Cu4HfZrSe6 (Pm)
functional: PET-OMAD-S+D3(BJ) (machine-learned potential)
unit cell volume: 231.2 Å³
number of formula units Z: 1

B2NSb (P-6m2)
functional: rev-vdW-DF2
cell volume: 62.21 Å³
number of atoms in the cell: 4

NiNaAsO4 (#148)
functional: PBE+U
unit cell volume (hexagonal axes, 42 atoms): 583.8 Å³

CsCl-type MgLa
functional: DFT (PBEsol)
unit-cell volume (Z = 1): 59.68 Å³
volume per atom: 29.84 Å³

SnMoNb5Te (#25)
functional: r2SCAN+rVV10
unit cell volume (8 atoms): 143.2 Å³

Fe2Ni7Si3O16 (#160)
functional: r2SCAN meta-GGA
unit cell volume (hexagonal axes): 800.5 Å³
number of formula units Z: 3

Sr4Br3Cl5 (Pm)
functional: SevenNet-0 (machine-learned potential)
volume of the conventional unit cell: 403.7 Å³
number of formula units Z: 1

BiLa2As (#166)
functional: DFT (PBEsol)
conventional cell volume (hexagonal axes, 12 atoms): 379.9 Å³
volume per atom: 31.66 Å³

Co6MoNb (#187)
functional: PET-OMat-S (machine-learned potential)
volume of the conventional unit cell (8 atoms): 94.06 Å³

PbFe2TiO6 (R3)
functional: CHGNet 0.3.0 (machine-learned potential)
volume of the conventional unit cell (hexagonal axes, Z = 3): 359.6 Å³
volume per atom: 11.99 Å³

PtCa4 (#221)
functional: HISS
cell volume (Z = 1): 187.0 Å³

Hf4N3 (#166)
functional: PET-MAD-S 1.6 (machine-learned potential)
volume of the conventional unit cell (hexagonal axes): 276.6 Å³
number of formula units Z: 3
volume per atom: 13.17 Å³

In3YN4 (#31)
functional: r2SCAN meta-GGA
unit cell volume: 1234 Å³
number of atoms in the cell: 80

CoFeK2Se4 (#5)
functional: MACE-MPA-0 (machine-learned potential)
unit-cell volume (Z = 2): 429.8 Å³
volume per atom: 26.86 Å³

CuAl2 (P2/m)
functional: r2SCAN meta-GGA
unit cell volume: 84.82 Å³
number of formula units Z: 2

AgNaBeF4 (P63)
functional: SevenNet-0 (machine-learned potential)
volume of the conventional unit cell: 200.1 Å³
number of atoms in the cell: 14

Zr3N4 (#63)
functional: r2SCAN meta-GGA
cell volume V (28 atoms): 343.3 Å³

Au5Ag2Ca4 (#10)
functional: r2SCAN meta-GGA
conventional cell volume (Z = 1): 256.2 Å³

Ti2BiKO6 (#107)
functional: r2SCAN meta-GGA
unit-cell volume: 260.2 Å³
number of formula units Z: 2
volume per atom: 13.01 Å³

ZnLa3 (#221)
functional: DFT (PBEsol)
cell volume V (Z = 1): 114.1 Å³
volume per atom: 28.52 Å³

FeMg2Na3O6 (#12)
functional: r2SCAN+U
unit cell volume: 246.2 Å³
number of formula units Z: 2

V2TaS6 (#148)
functional: rVV10
unit cell volume (hexagonal axes, Z = 3): 507.6 Å³

CdRb2I2Cl2 (#139)
functional: PET-MAD-S 1.6 (machine-learned potential)
cell volume V (14 atoms): 507.8 Å³
volume per atom: 36.27 Å³

Ir2Ba7Na3 (#65)
functional: r2SCAN meta-GGA
unit cell volume (Z = 2): 1174 Å³

Co3GeSi4 (R3)
functional: MACE-MPA-0 (machine-learned potential)
remark: doubtful: it relaxed to a cell whose proportions differ from the given one's by over 8%
unit cell volume (hexagonal axes, 24 atoms): 288.5 Å³

SnGe2As3 (#8)
functional: MACE-MPA-0+D3(BJ) (machine-learned potential)
volume of the conventional unit cell (24 atoms): 594.3 Å³

LaIrAl6 (P4/mmm)
functional: PET-OMAD-S (machine-learned potential)
volume of the unit cell (Z = 1): 152.9 Å³

PdCoRh2Sc4 (#12)
functional: PET-OMat-S (machine-learned potential)
volume of the unit cell (Z = 2): 269.8 Å³

TaO2F (#123)
functional: r2SCAN+rVV10
unit cell volume: 60.12 Å³
number of atoms in the cell: 4

GaCoSc3 (#69)
functional: r2SCAN meta-GGA
unit-cell volume (Z = 8): 753.6 Å³

Fe2HoGe2 (#139)
functional: r2SCAN meta-GGA
unit cell volume (Z = 2): 164.7 Å³

2H-CoAgO2
functional: LDA+U
unit cell volume (Z = 2): 82.31 Å³